DFT results

According to r2SCAN, Ti3Sb (Pmmn) has an average QTAIM atomic volume of Ti of 14.3 Å³ and an average QTAIM atomic volume of Sb of 28.3 Å³.